First-principles data

DFT-r2SCAN predicts that P2O5 (Fdd2) has a unit cell volume (56 atoms) of 708.4 Å³.